DFT-r2SCAN run on HfN (P63/mmc) finished: unit cell volume (4 atoms) = 46.03 Å³
DFT (LDA) run on LaHg2 (P6/mmm) finished: unit cell volume (Z = 1) = 73.14 Å³, volume per atom = 24.38 Å³
vdW-DF2 run on Mo2Ge (P-3m1) finished: unit-cell volume = 50.40 Å³, number of formula units Z = 1
DFT-PBEsol run on Ge2CSn3Si2 (Cm) finished: cell volume = 359.1 Å³, number of formula units Z = 2, volume per atom = 22.44 Å³
DFT-PBE run on VIr3 (P6_3/mmc) finished: cell volume V (Z = 4) = 225.3 Å³
DFT-r2SCAN run on CsRbBa2Hf2Ta2O12 (Pmma) finished: cell volume = 611.2 Å³, number of formula units Z = 2, volume per atom = 15.28 Å³
DFT-PBEsol run on corundum-type Ti2O3 finished: cell volume (hexagonal axes, 30 atoms) = 306.0 Å³
PET-MAD-S 1.6 (machine-learned potential) run on In2Ga2Al3As7 (R3m) finished: volume of the unit cell (hexagonal axes) = 1026 Å³, number of atoms in the cell = 42